Formula & Space group & Functional & Result \\
\hline
3R β-indium(III) selenide & - & hybrid DFT (HSE06) & minimum vertical separation between the two lowest conduction bands near the CBM (HSE06, up to 5 eV) 2.89 eV; limited conduction-band DOS effective mass from HSE06 0.50 m_0 \\
Cd4Te3Se & Pmm2 & hybrid DFT (HSE06) & minimum vertical separation between the two lowest conduction bands near the CBM (HSE06, up to 5 eV) 1.82 eV \\
tetragonal SnGa$_{4}$Sb$_{2}$Se & I$\bar{4}$2m & hybrid DFT (HSE06) & minimum vertical separation between the two lowest conduction bands near the CBM (HSE06, up to 5 eV) 0.64 eV \\